DFT results

We ran HSE06 on interstitial Al in amorphous AlN (remark: this method failed its lab check in oxides; a learned potential made the glass; the carrier often lies away from the defect) and found that its site-to-site standard deviation of the ε(+3/+1) transition level relative to the valence band maximum is 0.67 eV. When Eu incorporated on the Al site (Eu_Al) in a-Al₀.₄₂₈₆N₀.₁₄₂₉O₀.₄₂₈₆ is calculated with HSE06 (remark: this method failed its lab check in oxides; a learned potential made the glass; the carrier often lies away from the defect), the site-to-site standard deviation of the ε(+1/0) transition level relative to the valence band maximum is 0.39 eV. We ran HSE06 on Te incorporated on the Si site (Te_Si) in a-Si₀.₃₆₃₆N₀.₁₈₁₈O₀.₄₅₄₅ (remark: this method failed its lab check in oxides; a learned potential made the glass; HSE06 spreads holes too much in silica; the carrier often lies away from the defect) and found that its site-to-site standard deviation of the ε(+1/0) transition level relative to the valence band maximum is 0.08 eV. When Pt on In's site in amorphous InGaZnO4 is calculated with HSE06 (remark: this method failed its lab check; a learned potential made the glass; often metastable), the site-to-site standard deviation of the ε(-1/-2) transition level relative to the valence band maximum is 0.32 eV and the site-to-site standard deviation of the ε(-1/-3) transition level relative to the valence band maximum is 0.44 eV.